{"formula": "rhombohedral TiCuAl₂", "sg": "R3m", "xc": "revTPSS", "average DOS within approximately ±0.2 eV of the Fermi level [states/eV per atom]": 0.404}
{"formula": "triclinic AgTiF₆", "sg": "P-1", "xc": "r2SCAN", "average QTAIM charge of Ag [e]": 1.38, "average QTAIM charge of Ti [e]": 2.55, "average QTAIM charge of F [e]": -0.65}
{"formula": "cubic Li₄SrCu₃F₁₂", "sg": "Im-3", "xc": "r2SCAN", "elastic shear modulus [GPa]": 45, "Young's modulus [GPa]": 113}
{"formula": "AlNbO4", "sg": "I41md", "case": "+2.25% shear strain between [001] and [100]", "xc": "HSE06", "mean distance to the closest neighbouring atom [Å]": 1.886, "shortest Nb–neighbor distance in the first coordination shell [Å]": 1.901, "longest Nb–neighbour distance in the first coordination sphere [Å]": 2.087}
{"formula": "NbMo3", "sg": "P4/mmm", "xc": "r2SCAN", "4d-projected electron count per Nb site in the occupied bands": 4.2, "barycentre of the filled part of the Nb 4d band referenced to the Fermi energy [eV]": -2.49, "4d-projected electron count per Mo site in the occupied bands": 5.2, "barycentre of the filled part of the Mo 4d band referenced to the Fermi energy [eV]": -2.54}
{"formula": "Fe(110)/Ba₄As₂O(001) interface", "xc": "r2SCAN+rVV10", "d_min (film–substrate) [Å]": 2.59, "interface dipole potential [eV]": 2.81}
{"formula": "tetragonal ScPt₆Sb", "sg": "P4/mmm", "xc": "r2SCAN", "V_zz at the Sc nucleus [×10²¹ V/m²]": 0.15, "EFG asymmetry parameter η at the Sc site": 0.00, "unsigned quadrupole coupling constant (QCC) of Sc [MHz]": 0.803, "frequency of the uppermost Sc NQR line [MHz]": 0.172, "V_zz at the Sb nucleus [×10²¹ V/m²]": 3.20, "EFG asymmetry parameter η at the Sb site": 0.00}
{"formula": "CBrAs", "sg": "R3m", "case": "-1.5% biaxial strain in the (0001) plane", "xc": "HSE06+BSE", "lowest direct exciton binding energy [eV]": 2.551, "optical gap (lowest bright exciton) [eV]": 3.275}
{"formula": "SrGaAlTe4", "sg": "P4/nbm", "case": "on the lattice of BaGaAlTe4", "xc": "r2SCAN", "mean distance to the closest neighbouring atom [Å]": 2.784, "⟨d⟩ from the Sr site to its 8 NNs [Å]": 3.620}
{"formula": "RuRh2Pt", "sg": "C2/m", "xc": "r2SCAN", "heat of formation [eV atom⁻¹]": -0.01}
{"formula": "orthorhombic Ti₅Ru", "sg": "Cmmm", "case": "+3% uniaxial strain along [100]", "xc": "optB86b-vdW", "average DOS within approximately ±0.2 eV of the Fermi level [states/eV per atom]": 1.300}
{"formula": "orthorhombic Li₂CrO₄·2H₂O", "sg": "P2₁2₁2₁", "xc": "r2SCAN", "mean Bader basin volume V_Bader of Li [Å^3]": 3.1, "mean Bader basin volume V_Bader of Cr [Å^3]": 7.1, "mean Bader basin volume V_Bader of O [Å^3]": 17.4, "mean Bader basin volume V_Bader of H [Å^3]": 1.9}
{"formula": "rhombohedral CaPtF", "sg": "R-3m", "xc": "PET-MAD-S 1.6 (machine-learned potential)", "isotropic shear modulus μ (Hill approximation) [GPa]": 17.68, "VRH-averaged elastic modulus E [GPa]": 49.94, "elastic stiffness coefficient c11 [GPa]": 148.9, "elastic stiffness coefficient c12 [GPa]": 128.3, "elastic stiffness coefficient c13 [GPa]": 47.16, "elastic stiffness coefficient c33 [GPa]": 133.3}
{"formula": "cubic HfCu₃S₄", "sg": "P-43m", "xc": "PBEsol", "remark": "without LO-TO splitting", "highest phonon wavenumber at q = 0 (without LO–TO splitting) [cm^-1]": 385}
{"formula": "Au4In3Ga4", "sg": "Immm", "xc": "r2SCAN", "Au 5d PDOS at E_F (states/eV/Au atom)": 0.084, "In 5s PDOS at E_F (states/eV/In atom)": 0.16, "In 5p PDOS at E_F (states/eV/In atom)": 0.31, "Ga 4s PDOS at E_F (states/eV/Ga atom)": 0.10, "Ga 4p PDOS at E_F (states/eV/Ga atom)": 0.30}
{"formula": "monoclinic HgCdSe₂", "sg": "Cm", "xc": "r2SCAN0", "calculated E_gap [eV]": 1.46}